Simulation summary

Mg2AgAu (P4/mmm) / DFT (r2SCAN) / resistivity times mean free path along worst axis 10.1 ×10⁻¹⁶ Ω m²
Y4MgZn3 (Pmmm) / DFT (r2SCAN) / resistivity times mean free path along worst axis 16.0 ×10⁻¹⁶ Ω m²
W2RhPt (P4/mmm) / DFT (r2SCAN) / resistivity times mean free path along worst axis 14.5 ×10⁻¹⁶ Ω m²
BaPdZrSe3 (P21/m) / r2SCAN+rVV10 / resistivity times mean free path along worst axis 900 ×10⁻¹⁶ Ω m²
Cr3C2 (Pnma) / DFT (r2SCAN) / resistivity times mean free path along worst axis 100 ×10⁻¹⁶ Ω m²
Mg4NiIn (Immm) / DFT (r2SCAN) / resistivity times mean free path along worst axis 24.9 ×10⁻¹⁶ Ω m²
D023-VAl3 / DFT (r2SCAN) / resistivity times mean free path along worst axis 27.3 ×10⁻¹⁶ Ω m²
VMn2NiP2 (Pmc21) / DFT (r2SCAN) / resistivity times mean free path along worst axis 436 ×10⁻¹⁶ Ω m²
ZrZnAl (P-6m2) / DFT (r2SCAN) / resistivity times mean free path along worst axis 31.9 ×10⁻¹⁶ Ω m²
CaLa5Te8 (I-4) / r2SCAN+rVV10 / resistivity times mean free path along worst axis 52.8 ×10⁻¹⁶ Ω m²
MnPd8As2 (Cm) / DFT (r2SCAN) / resistivity times mean free path along worst axis 28.4 ×10⁻¹⁶ Ω m²
Y6Zn5Al (Cmmm) / DFT (r2SCAN) / resistivity times mean free path along worst axis 17.7 ×10⁻¹⁶ Ω m²
YRhAl4 (Cmcm) / DFT (r2SCAN) / resistivity times mean free path along worst axis 45.2 ×10⁻¹⁶ Ω m²
Fe12Ge3As2 (R32) / DFT (r2SCAN) / resistivity times mean free path along worst axis 22.5 ×10⁻¹⁶ Ω m² / spin polarisation of current 72 %
Hf2Nb2Pd (I4/mmm) / DFT (r2SCAN) / resistivity times mean free path along worst axis 16.4 ×10⁻¹⁶ Ω m²
BaAuGeTe3 (P21/m) / r2SCAN+rVV10 / resistivity times mean free path along worst axis 88.9 ×10⁻¹⁶ Ω m²
ErPtGe2 (Immm) / DFT (r2SCAN) / resistivity times mean free path along worst axis 46.5 ×10⁻¹⁶ Ω m²
SrMgAl (Imm2) / DFT (r2SCAN) / resistivity times mean free path along worst axis 35.7 ×10⁻¹⁶ Ω m² / spin polarisation of current 15 %
PtAgAu4 (Cmc21) / DFT (r2SCAN) / resistivity times mean free path along worst axis 14.8 ×10⁻¹⁶ Ω m²
NaAg2Br4 (Imma) / r2SCAN+rVV10 / resistivity times mean free path along worst axis 62.8 ×10⁻¹⁶ Ω m²
BaPtSn (C2/m) / DFT (r2SCAN) / resistivity times mean free path along worst axis 57.8 ×10⁻¹⁶ Ω m²
CrAl5 (R-3c) / DFT (r2SCAN) / resistivity times mean free path along worst axis 25.5 ×10⁻¹⁶ Ω m²
Ir2TiSi (Cmcm) / DFT (r2SCAN) / resistivity times mean free path along worst axis 95.2 ×10⁻¹⁶ Ω m²
La2PtZn3Al4 (P-4m2) / DFT (r2SCAN) / resistivity times mean free path along worst axis 18.7 ×10⁻¹⁶ Ω m²